Computed values

r2SCAN+rVV10 predicts that Ca2PtSb2 (C2/m) has a distance to the convex hull of 70 meV/atom, a cohesion energy of 4.24 eV/atom, a ρ of 6.82 g/cm^3 and a formation energy E_f calculated with spin–orbit coupling (SOC) of -1.002 eV/atom.
r2SCAN+rVV10 predicts that RbSrPSe₄ (P2₁/m, No. 11) has a distance to the convex hull of 0.0 meV/atom, a cohesion energy of 3.64 eV/atom and a ρ of 4.08 g/cm^3.
r2SCAN+U predicts that MgFeSnF₆ (C2, No. 5) has a distance to the convex hull of 69 meV/atom, a ρ of 4.08 g/cm^3 and a formation energy E_f calculated with spin–orbit coupling (SOC) of -2.862 eV/atom.
r2SCAN+rVV10 predicts that NaTlCdCl4 (P21/m) has a distance to the convex hull of 103 meV/atom, a cohesion energy of 2.93 eV/atom, a ρ of 4.12 g/cm^3 and a formation energy E_f calculated with spin–orbit coupling (SOC) of -1.469 eV/atom.
r2SCAN+U gives CaFeF₄ (I4/mcm, No. 140) a distance to the convex hull of 46 meV/atom and a ρ of 3.75 g/cm^3.
r2SCAN+U+rVV10 gives RbMgMnCl₆ (C2, No. 5) a distance to the convex hull of 48 meV/atom and a ρ of 2.49 g/cm^3.
r2SCAN+rVV10 gives BiAlS₃ (Ama2, No. 40) a distance to the convex hull of 50 meV/atom, a cohesion energy of 3.91 eV/atom, a ρ of 4.30 g/cm^3 and a formation energy E_f calculated with spin–orbit coupling (SOC) of -0.738 eV/atom.
r2SCAN+U+rVV10 predicts that MnMo₂O₈ (P1̄, No. 2) has a distance to the convex hull of 68 meV/atom and a ρ of 4.50 g/cm^3.
r2SCAN+U gives Cu5Mn2O10 (P-1) a distance to the convex hull of 152 meV/atom and a ρ of 4.90 g/cm^3.
r2SCAN predicts that TaNb₂O₇F (Cmmm, No. 65) has a distance to the convex hull of 9 meV/atom, a cohesion energy of 6.80 eV/atom, a ρ of 6.22 g/cm^3 and a formation energy E_f calculated with spin–orbit coupling (SOC) of -3.022 eV/atom.
r2SCAN+rVV10 gives C8H19N3O2SSn2 (P-1) a distance to the convex hull of 192 meV/atom, a cohesion energy of 4.11 eV/atom, a ρ of 2.12 g/cm^3 and a formation energy E_f calculated with spin–orbit coupling (SOC) of -0.221 eV/atom.
r2SCAN+rVV10 predicts that C₁₇H₁₃F₅N₂O₂ (P1̄, No. 2) has a distance to the convex hull of 311 meV/atom, a cohesion energy of 5.05 eV/atom and a ρ of 1.71 g/cm^3.
r2SCAN predicts that YAgOTe (P4/nmm) has a distance to the convex hull of 36 meV/atom, a cohesion energy of 5.06 eV/atom, a ρ of 6.92 g/cm^3 and a formation energy E_f calculated with spin–orbit coupling (SOC) of -2.032 eV/atom.
r2SCAN+U gives Ca2CrHfO6 (P21/c) a distance to the convex hull of 42 meV/atom, a ρ of 5.82 g/cm^3 and a formation energy E_f calculated with spin–orbit coupling (SOC) of -3.171 eV/atom.
r2SCAN+rVV10 predicts that C₂₄H₃₀N₆O₆S₄ (P1̄, No. 2) has a distance to the convex hull of 154 meV/atom, a cohesion energy of 4.74 eV/atom and a ρ of 1.51 g/cm^3.
r2SCAN predicts that RaSrCe₂O₆ (P2₁/m, No. 11) has a distance to the convex hull of 34 meV/atom, a cohesion energy of 6.20 eV/atom, a ρ of 6.77 g/cm^3 and a formation energy E_f calculated with spin–orbit coupling (SOC) of -3.379 eV/atom.